formula & space group & case & method & remark & result \\
\hline
BaSbTe$_2$F & P4/nmm & - & r2SCAN+rVV10 shifted to the HSE06 gap & - & refractive index at 589 nm (across c) 0.98; refractive index at 589 nm (along c) 3.34 \\
Al$_4$Na$_{11}$KF$_{24}$ & R3 & - & r2SCAN meta-GGA & - & electronic permittivity 1.84; lowest optical vibration at Γ 39 cm⁻¹; highest vibration at Γ, with the longitudinal shift 682 cm⁻¹; mean frequency of the polar vibrations 62 cm⁻¹ \\
CuAgBaSiSe$_4$(100) & I$\bar{4}$ & - & r2SCAN+rVV10 & - & surface ionization energy 4.8 eV \\
Ba2Mg4AuGe3 & P-4m2 & - & r2SCAN meta-GGA & - & field gradient Vzz (Ba) -3.86 ×10²¹ V/m²; field gradient's asymmetry (Ba) 0.58; quadrupole coupling size (Ba) 22.0 MHz; highest NQR line (Ba) 11.6 MHz \\
ScHfCo2 & P4/mmm & - & r2SCAN meta-GGA & - & formation energy -0.4 eV per atom \\
monoclinic zirconium dioxide & P2$_1$/c & Ca–Cl complex (Ca$_{Zr}$–Cl$_{O}$) & HSE06 hybrid DFT & the host may rearrange around Ca_Zr–Cl_O(+1); the host may rearrange around Ca_Zr(0) & binding energy (positive if they attract) (Ca_Zr(0) + Cl_O(+1) → Ca_Zr–Cl_O(+1)) 0.87 eV \\
MnTa2F12 & P-1 & - & r2SCAN+U+rVV10 & - & electrons per atom (filled shells, Mn 3d) 5.1; band centre from the valence band top (filled shells, Mn 3d) -1.37 eV; electrons per atom (filled shells, Ta 5d) 2.0; band centre from the valence band top (filled shells, Ta 5d) -5.55 eV; electrons per atom (filled shells, F 2p) 5.5; band centre from the valence band top (filled shells, F 2p) -4.13 eV \\
WNa$_6$P$_4$ & P6$_3$mc & - & HSE06 + SOC & - & undoped conductivity over relaxation time (900 K) 0.00020 ×10¹⁸ per Ω m s \\
PtPd$_3$B & Immm & - & r2SCAN meta-GGA & - & resistivity times mean free path along worst axis 15.4 ×10⁻¹⁶ Ω m² \\
MnCa$_2$Cl$_6$ & Pnnm & - & HSE06 hybrid DFT & - & calculated band gap 5.5 eV \\
Na3GaS3 & P21/c & - & r2SCAN meta-GGA & - & gap slope with pressure 124 meV/GPa; calculated gap slope with log volume -3.48 eV; calculated least direct gap slope with log volume -3.11 eV; hydrostatic bulk modulus 28.0 GPa \\
AgYSrSe$_3$ & C2/m & neutral Se antisite on the Ag site, calculated in a cell of 36 atoms & HSE06 hybrid DFT & doubtful: a hybrid seldom loses a moment, so this one has probably kept a false state from its start & calculated widest gap near the Fermi level 1.365 eV; calculated gap between filled and empty levels 0.000 eV; net spin moment of the cell 0.000 μB; largest spin moment on one atom 0.000 μB \\